First-principles data

compound, space group, theory, energy of cohesion [eV per atom], density ρ [g/cm³], expt.
LaMnN2, No. 1, DFT-r2SCAN, 5.30, 6.19, -
Cs, No. 141, DFT-r2SCAN, 0.63, 1.75, "Cs (Im-3m): cohesive energy = 78 kJ/mol (sublimation energy); Cs (bcc, Im-3m): density = 1.873 g/cm³ (293 K)"